1. Ge4 Nb1 Pt3 Y2 (P-4m2): r2SCAN average Bader volume of Y 15.8 Å3, average Bader volume of Nb 16.2 Å3, average Bader volume of Pt 24.1 Å3, average Bader volume of Ge 17.0 Å3
2. Au2 C3 Ti5 (R-3m): r2SCAN average Bader volume of Ti 9.0 Å3, average Bader volume of Au 23.7 Å3, average Bader volume of C 12.9 Å3
3. Ti3Rh2Zn (P-3m1): r2SCAN average Bader volume of Ti 10.3 Å3, average Bader volume of Rh 22.5 Å3, average Bader volume of Zn 14.9 Å3
4. C13H16N4O2 (P-1): r2SCAN+rVV10 average Bader volume of C 9.0 Å3, average Bader volume of H 5.4 Å3, average Bader volume of O 16.4 Å3, average Bader volume of N 15.0 Å3
5. Al1 Ga1 Sr1 (P-6m2): r2SCAN average Bader volume of Sr 21.3 Å3, average Bader volume of Ga 38.2 Å3, average Bader volume of Al 20.8 Å3
6. B2 In1 Li3 O6 (P21/c): r2SCAN average Bader volume of Li 3.1 Å3, average Bader volume of In 12.5 Å3, average Bader volume of B 1.5 Å3, average Bader volume of O 15.3 Å3
7. ordered Ba0.75Ca0.25Mg2 (R3m): r2SCAN average Bader volume of Ba 33.6 Å3, average Bader volume of Ca 19.7 Å3, average Bader volume of Mg 33.9 Å3
8. Ge1 S2 Sr1 (Pm): r2SCAN average Bader volume of Sr 18.0 Å3, average Bader volume of Ge 19.6 Å3, average Bader volume of S 28.2 Å3
9. Ag3 Au4 Zn2 (C2/m): r2SCAN average Bader volume of Ag 16.0 Å3, average Bader volume of Au 19.4 Å3, average Bader volume of Zn 12.2 Å3
10. Ag1 Rh1 Zn2 (P4/mmm): r2SCAN average Bader volume of Rh 16.7 Å3, average Bader volume of Ag 17.4 Å3, average Bader volume of Zn 11.7 Å3
11. Rb3K2CuAs2 (R-3m): r2SCAN+rVV10 average Bader volume of Rb 29.3 Å3, average Bader volume of K 22.9 Å3, average Bader volume of Cu 23.1 Å3, average Bader volume of As 48.9 Å3
12. C5H8Cl3GaN2 (C2/c): r2SCAN+rVV10 average Bader volume of N 11.0 Å3, average Bader volume of H 6.3 Å3, average Bader volume of Ga 10.9 Å3, average Bader volume of C 10.1 Å3, average Bader volume of Cl 33.9 Å3
13. MgRu2Si (Cmcm): r2SCAN average Bader volume of Mg 5.2 Å3, average Bader volume of Ru 20.4 Å3, average Bader volume of Si 10.6 Å3
14. Cr1 Hf1 O6 Pt1 (P42nm): r2SCAN average Bader volume of Pt 12.4 Å3, average Bader volume of Cr 7.0 Å3, average Bader volume of Hf 9.8 Å3, average Bader volume of O 11.6 Å3
15. C20H22CuO4 (P-1): r2SCAN+rVV10 average Bader volume of Cu 11.2 Å3, average Bader volume of H 6.4 Å3, average Bader volume of C 9.6 Å3, average Bader volume of O 15.4 Å3
16. PbFCl-type CaHCl (P4/nmm): r2SCAN average Bader volume of Ca 13.0 Å3, average Bader volume of H 10.2 Å3, average Bader volume of Cl 26.9 Å3